Q: What does DFT-r2SCAN give for cubic Fr₃MnH₆ (Fm-3m)?
A: The unscreened Drude plasma frequency ħω_p is 1.86 eV, the lowest-energy plasmon is 1.22 eV, the photon-energy span of the clear window above the plasmon is 2.28 eV, the absorptance averaged over the solar spectrum in the opaque limit is 76 %, the T_lum (film thickness 10 nm) is 94 % and the average interband ε₂ between 800 and 2500 nm is 2.0.

Task: estimate the DFT-r2SCAN result for cubic Mg₂Si (Fm-3m).
Answer: density ρ 2.00 g/cm3, E_compound − E_competing phases -85 meV/atom and E_coh per atom 2.90 eV atom⁻¹
As measured, it has a density of 1.99 g/cm³ (300 K).

Task: estimate the DFT-PBEsol result for trigonal Ag₂Sn₃ (P-3m1).
Answer: wavenumber of the lowest-lying optical phonon at the Brillouin zone centre (negative if imaginary) 50.85 cm⁻¹

Task: estimate the r²SCAN+rVV10 result for LaOBr on MoSi2N4.
Answer: interlayer binding energy 14.3 meV Å⁻², d_int 3.39 Å and interfacial dipole step ΔV 0.0376 eV

Q: What does r²SCAN+rVV10 and HSE06 give for monoclinic CuC₄N₂H₄Cl₂ (C2/m)?
A: The static dielectric constant is 5.

Q: What does DFT-r2SCAN give for tetragonal HfZr₂Ni₄Bi₂Sb₂ (I-42m) (T = 300 K)?
A: The phonon thermal conductivity in the a direction inside one 100 nm grain is 3.9 W/m·K, the grain-interior phonon thermal conductivity parallel to b at 100 nm grain size is 3.9 W/m·K and the κL along c in a single 100 nm grain is 3.8 W/m·K.

Task: estimate the DFT-r2SCAN result for hexagonal Sc₂Fe₃Si (P6₃/mmc).
Answer: shear modulus 90 GPa and modulus of elasticity 217 GPa

Task: estimate the DFT-PBEsol result for trigonal CoCu₂ (P-3m1).
Answer: lattice constant a 2.478 Å, lattice parameter c 6.208 Å, density ρ 9.359 g/cm3, mean nearest-neighbour distance 2.478 Å, minimum first-shell distance around Cu 2.478 Å and longest Cu–neighbour distance in the first coordination sphere 2.534 Å

Q: What does AM05 give for ScInS2 (P63/mmc)?
A: The direction-averaged hole mass mh (harmonic mean) is 0.290 m₀.

Q: What does DFT-r2SCAN give for a (100) slab of kröhnkite (Na₂Cu(SO₄)₂·2H₂O) (half a layer of CuO₂ termination above H)?
A: The filled surface-state position with respect to the VB maximum is 0.14 eV, the unoccupied surface-state depth (Ec − Ess) is 0.60 eV and the half the trace of the surface stress tensor (tensile positive) is 0.6 N/m.

Q: What does DFT-r2SCAN give for cubic Cs₂KTiF₆ (Fm-3m)?
A: The lattice constant a is 9.095 Å, the density ρ is 4.122 g/cm3, the mean nearest-neighbour distance is 2.290 Å, the minimum first-shell distance around Ti is 1.983 Å and the longest Ti–neighbour distance in the first coordination sphere is 1.983 Å.
When Cs2KTiF6 (Fm-3m) is measured, a = 9.12 Å (cubic elpasolite).

Q: What does r²SCAN+U give for tetragonal NaPuCl₄ (P4/mmm)?
A: The convex hull distance ΔE_hull is 26 meV/atom and the density ρ is 4.43 g/cm3.